formula, space group, case, method, remark, ω_max(Γ) [cm⁻¹]
tetragonal Al2TeS, P4/mmm, -, MACE-MPA-0 (machine-learned potential), without LO-TO splitting, 247
orthorhombic TaNi5, Cmmm, constrained to the VNi5 lattice, MACE-MPA-0 (machine-learned potential), without LO-TO splitting, 288